Calculations on magnesium cobalt vanadium oxide (Mg<sub>2</sub>CoV<sub>2</sub>O<sub>8</sub>) (#64) with derived from displacements and Berry phases for the dielectric response (r²SCAN+U) yield a lowest polar vibration of 226 cm⁻¹.